Computed values

We ran harmonic phonons (r²SCAN+U, with PBE+U's Born charges) on Li2NiF4 (I4/mmm) and found that its ratio of upper to lower edge of the lowest phonon band gap (r2SCAN+U, 1 if no gap) is 1, its E_ZPE (r²SCAN+U) is 54.6 meV per atom, its S_vib (298 K, r2SCAN+U) is 148.4 J/(mol K) and its phonon heat capacity at 298 K in the harmonic approximation (r2SCAN+U) is 145.6 J/(mol K).

We ran harmonic phonons (r²SCAN+U, with PBEsol+U's Born charges) on Li2CrO3 (C2/m) and found that its ratio of upper to lower edge of the lowest phonon band gap (r2SCAN+U, 1 if no gap) is 1, its E_ZPE (r²SCAN+U) is 74.9 meV per atom, its S_vib (298 K, r2SCAN+U) is 85.2 J/(mol K) and its phonon heat capacity at 298 K in the harmonic approximation (r2SCAN+U) is 109.2 J/(mol K).

We ran harmonic phonons (r²SCAN+U, with PBE+U's Born charges) on bunsenite (nickelous oxide) (NiO) and found that its ratio of upper to lower edge of the lowest phonon band gap (r2SCAN+U, 1 if no gap) is 1.03, its E_ZPE (r²SCAN+U) is 60.5 meV per atom, its S_vib (298 K, r2SCAN+U) is 37.0 J/(mol K) and its phonon heat capacity at 298 K in the harmonic approximation (r2SCAN+U) is 40.2 J/(mol K). In experiments on it, the standard entropy is 38 J/(mol K) (cubic, 298 K) and the heat capacity is 10.59 cal/(mol K) (298 K).

We ran r²SCAN+U+rVV10, harmonic on vanadium dioxide fluoride (VO2F) (Pm, #6) and found that its ratio of upper to lower edge of the lowest phonon band gap (r2SCAN+U, 1 if no gap) is 1.1, its E_ZPE (r²SCAN+U) is 73.9 meV per atom and its S_vib (298 K, r2SCAN+U) is 75.6 J/(mol K).

We ran harmonic phonons (r²SCAN+U, with PBE+U's Born charges) on o-lithium manganese dioxide (LiMnO2) and found that its ratio of upper to lower edge of the lowest phonon band gap (r2SCAN+U, 1 if no gap) is 1, its E_ZPE (r²SCAN+U) is 67.6 meV per atom, its S_vib (298 K, r2SCAN+U) is 68.8 J/(mol K) and its phonon heat capacity at 298 K in the harmonic approximation (r2SCAN+U) is 76.4 J/(mol K).

When alpha-sodium ferrite (NaFeO2) (R-3m, #166) is calculated with harmonic phonons (r²SCAN+U, with PBE+U's Born charges), the ratio of upper to lower edge of the lowest phonon band gap (r2SCAN+U, 1 if no gap) is 1, the E_ZPE (r²SCAN+U) is 60.7 meV per atom, the S_vib (298 K, r2SCAN+U) is 74.4 J/(mol K) and the phonon heat capacity at 298 K in the harmonic approximation (r2SCAN+U) is 80.4 J/(mol K). As measured, it has a standard entropy of 88 J/(mol K) (trigonal, 298 K). As measured, NaFeO2 (phase not stated) has a heat capacity of 84.24 J/(mol K) (296.11 K).

We ran harmonic phonons (r²SCAN+U, with PBEsol+U's Born charges) on LaCrF6 (R-3, #148) and found that its ratio of upper to lower edge of the lowest phonon band gap (r2SCAN+U, 1 if no gap) is 1.08, its E_ZPE (r²SCAN+U) is 54.3 meV per atom, its S_vib (298 K, r2SCAN+U) is 184.8 J/(mol K) and its phonon heat capacity at 298 K in the harmonic approximation (r2SCAN+U) is 165.6 J/(mol K).

When K2LiVF6 (Fm-3m, #225) is calculated with harmonic phonons (r²SCAN+U, with PBE+U's Born charges), the ratio of upper to lower edge of the lowest phonon band gap (r2SCAN+U, 1 if no gap) is 1.07, the E_ZPE (r²SCAN+U) is 46.3 meV per atom, the S_vib (298 K, r2SCAN+U) is 259 J/(mol K) and the phonon heat capacity at 298 K in the harmonic approximation (r2SCAN+U) is 217 J/(mol K).